Calculated properties

1. Ba2RhZnSe6 [Fm-3m]: BLYP magnetic moment 0.2 μB per atom
2. ReAu₃Cu [#15]: DFT-r2SCAN magnetic moment 0.4 μB per atom
3. HoFe2Al [R-3m]: DFT-r2SCAN (remark: 4f moments left out) magnetic moment 0.0 μB per atom
4. Ge₂WF₈ [#2]: r2SCAN+U+rVV10 magnetic moment 0.0 μB per atom
5. Ba2HoSbO6 [Fm-3m]: rVV10+U (remark: not the ground state) magnetic moment 0.4 μB per atom
6. BaSr3Bi2O [I4mm]: r2SCAN+rVV10 magnetic moment 0.0 μB per atom
7. BaNp(PO₄)₂ [#15]: DFT-r2SCAN magnetic moment 0.0 μB per atom
8. HgMn₃SeTe₃ [#156], at the lattice parameters of HgZn₃SeTe₃: DFT-r2SCAN magnetic moment 1.9 μB per atom
9. Mn₂Bi [#129]: AM05 (remark: not the ground state) magnetic moment 1.8 μB per atom
10. Sr₇Mg₁₆RhP₁₆ [#8]: DFT-PBEsol (remark: the magnetic order is undecided) magnetic moment 0.0 μB per atom
11. Ba2MnSi2O7 [P42/mnm]: r2SCAN+U magnetic moment 0.0 μB per atom
12. orthorhombic I: r2SCAN+rVV10 magnetic moment 0.0 μB per atom